Computed values

| crystal | symmetry | functional | remark | total spin moment [μB/formula unit] |
|---|---|---|---|---|
| OsIr3B | P3m1 | r²SCAN | - | 0.00 |
| MgPdSn | F-43m, no. 216 | GGA-PBEsol | - | 0.00 |
| AlB2-type scandium diboride | - | r²SCAN | - | 0.00 |
| Sr2YBiSe5 | Cm | r²SCAN | - | 0.00 |
| marinite Li2FeS2O8 | - | r²SCAN | - | 0.00 |
| CaMgP2S6 | R3, no. 146 | r²SCAN | - | 0.00 |
| Ca2Y2O5 | C2/m, no. 12 | r²SCAN | - | 0.00 |
| Ag2PdCl4 (silver tetrachloropalladate) | Cmce, no. 64 | HSE | - | 0.00 |
| Na2Co3I8 | R-3m, no. 166 | r2SCAN+U | - | 0.00 |
| RbKMoCl4Br2 | C2, no. 5 | LDA | another spin order may be lower | 2.00 |
| Bi3Te4 | R-3m, no. 166 | optB86b-vdW | - | 0.00 |
| Ge2(BO3)Br | P321 | r2SCAN+rVV10 | - | 0.00 |
| GeSb3O6 | P21 | r2SCAN+rVV10 | - | 0.00 |
| NiSn(BO3)2 | R-3 | HSE | the magnetic order is undecided | 0.00 |
| Zn4Sb2S7 | Imm2 | r2SCAN+rVV10 | - | 0.00 |
| VSnPtS6 | P3m1, no. 156 | r2SCAN+rVV10 | another spin order may be lower | 1.03 |
| ZnInGaO4 (indium gallium zinc oxide) | Cm, no. 8 | r²SCAN | - | 0.00 |
| CsSr2Br5 | I4/mcm, no. 140 | HSEsol | - | 0.00 |
| WN2 (tungsten dinitride) | P6422, no. 181 | HSE | - | 0.00 |
| Cs2TlMo3F12 | C2/m, no. 12 | r2SCAN+U | - | 3.00 |
| Ba3ZnSi3 | Imm2, no. 44 | r²SCAN | - | 0.00 |
| SmMgSi | P-62m, no. 189 | r²SCAN | 4f moments left out | 0.88 |
| Fe9F31 | Amm2, no. 38 | r2SCAN+U | - | 0.00 |
| PdMnS2 | Pmm2, no. 25 | GGA-PBEsol | not the ground state | 3.56 |